When triclinic sodium palladium fluoride Na₆PdF₁₂ (P1̄) is calculated with r2SCAN, the unit-cell volume is 254.4 Å³, the number of formula units Z is 1 and the volume per atom is 13.39 Å³.
When orthorhombic cobalt manganese iron oxide CoMnFe₂O₆ (Ibca) is calculated with r2SCAN+U, the unit cell volume (80 atoms) is 816.8 Å³ and the volume per atom is 10.21 Å³.
We ran r2SCAN+rVV10 on monoclinic C₂H₁₂B₂N₂ (P2₁/c) and found that its unit-cell volume (Z = 2) is 256.5 Å³ and its volume per atom is 7.124 Å³.
We ran PBEsol on hexagonal intermetallic HfPdIn (P6₃/mmc) and found that its conventional cell volume is 109.8 Å³, its number of atoms in the cell is 6 and its volume per atom is 18.31 Å³.
When monoclinic lithium chromium technetium oxide LiCrTcO₄ (Pc) is calculated with r2SCAN+U, the cell volume is 287.8 Å³ and the number of formula units Z is 4.
We ran GFN1-xTB (tight binding) on rhombohedral NbSi₃CGe₃ (R3m) and found that its unit-cell volume (hexagonal axes) is 451.0 Å³ and its number of atoms in the cell is 24.
We ran LDA on half-Heusler LuNiSb (F-43m) and found that its volume of the conventional unit cell (Z = 4) is 229.9 Å³.
When monoclinic intermetallic La₆Ru₂In (C2/m) is calculated with r2SCAN, the cell volume is 530.3 Å³ and the number of formula units Z is 2.